{"formula": "Rb2CdGeTe4", "sg": "I-42m", "xc": "r2SCAN+rVV10", "4p orbital population per Rb atom (occupied states)": 6.0, "mean energy of the filled rubidium 4p states measured from the valence band edge [eV]": -10.93, "4d orbital population per Cd atom (occupied states)": 10, "mean energy of the filled cadmium 4d states measured from the valence band edge [eV]": -8.03, "4s orbital population per Ge atom (occupied states)": 1.4, "mean energy of the filled germanium 4s states measured from the valence band edge [eV]": -8.74}
{"formula": "C16H12N4O2S", "sg": "P-1", "xc": "r2SCAN+rVV10", "2p orbital population per N atom (occupied states)": 2.9, "mean energy of the filled nitrogen 2p states measured from the valence band edge [eV]": -5.55, "3p orbital population per S atom (occupied states)": 3.1, "mean energy of the filled sulfur 3p states measured from the valence band edge [eV]": -5.06}